Formula, Theory, Remark, Result
La(001) on Al-terminated Ti2AlC(0001) (211 MAX structure), r²SCAN+rVV10, -, interfacial work of separation 2.17 J m-2; metal–substrate work of adhesion W_a (not exceeding 2σ_metal) 1.68 J m-2; Young's contact angle 0 deg; metal–substrate distance 2.38 Å
Im-3m Li(100) on Pbam Ti9Se2(010), r²SCAN+rVV10, -, interfacial work of separation 1.43 J m-2; closest atomic contact across the interface 2.54 Å; ΔΦ (Li relative to Ti9Se2) -0.954 eV
R-3c InBO3(10-11) on P42/mnm MgTa2O6(101), r²SCAN+rVV10, -, interfacial work of separation 1.67 J m-2; closest atomic contact across the interface 1.96 Å; interfacial dipole -0.400 eV
Pb(111) [Fm-3m]/SnF3(111) [Fm-3m] junction, r²SCAN+rVV10, this method failed a lab check: work of separation, interfacial work of separation 0.318 J m-2
Ti3Al(0001) [P63/mmc]/NbIr(101) [P4/mmm] junction, r²SCAN+rVV10, -, interfacial work of separation 5.11 J m-2; closest atomic contact across the interface 2.57 Å; ΔΦ (Ti3Al relative to NbIr) 0.02 eV
"FeSe2(001) [Pnnm]/Al2O3(0001) [R-3c] junction, coincidence cell 2", r²SCAN+rVV10, -, interfacial work of separation 0.606 J m-2; closest atomic contact across the interface 2.49 Å; interfacial dipole 0.339 eV
P-4m2 HgCdTe2(100) [zincblende (110)] on P-3m1 CaMg2Sb2(10-11), r²SCAN+rVV10, -, interfacial work of separation 0.36 J m-2; closest atomic contact across the interface 2.84 Å; interfacial dipole 0.47 eV
CdS(110) [F-43m]/GaSb(110) [F-43m] junction, r²SCAN+rVV10, -, interfacial work of separation 1.19 J m-2; closest atomic contact across the interface 2.36 Å; interfacial dipole 0.20 eV
ZrIr3(110) [Pm-3m]/AlP(110) [F-43m] junction, r²SCAN+rVV10, this method failed a lab check: work of separation, interfacial work of separation 4.01 J m-2
TiSi2(001) [Fddd]/LaOF(101) [P4/nmm] junction, r²SCAN+rVV10, this method failed a lab check: work of separation, interfacial work of separation 1.27 J m-2
CuAu(101) on TaN(10−10) (tungsten carbide structure), r²SCAN+rVV10, -, interfacial work of separation 1.69 J m-2; metal–substrate work of adhesion W_a (not exceeding 2σ_metal) 1.69 J m-2; Young's contact angle 79 deg; metal–substrate distance 2.05 Å
"Co(0001) [P63/mmc]/PrOI(001) [P4/nmm] junction, coincidence cell 2", r²SCAN+rVV10, this method failed a lab check: work of separation, interfacial work of separation 0.367 J m-2
GeSb2Te4(0001) [R-3m]/PbF2(111) [Fm-3m] junction, r²SCAN+rVV10, -, interfacial work of separation 0.348 J m-2; closest atomic contact across the interface 3.54 Å; interfacial dipole -0.0123 eV
AlSb(110) [F-43m]/Ga2AsP(112) [P-4m2] [zincblende (110)] junction, r²SCAN+rVV10, -, interfacial work of separation 0.85 J m-2; closest atomic contact across the interface 2.41 Å; interfacial dipole -0.06 eV
AuSn(10-11) [P63/mmc]/TiN(100) [Fm-3m] junction, r²SCAN+rVV10, -, interfacial work of separation 1.14 J m-2; closest atomic contact across the interface 2.35 Å
Pm-3m K3OI(110) on R-3m CaCN2(01-12), r²SCAN+rVV10, -, interfacial work of separation 0.25 J m-2; closest atomic contact across the interface 3.07 Å; interfacial dipole -0.63 eV